Crystal & Space group & Functional & Unit cell volume (9 atoms) [Å³] \\
\hline
trigonal AlSbV & P3$_1$12, No. 151 & PBE & 154.0 \\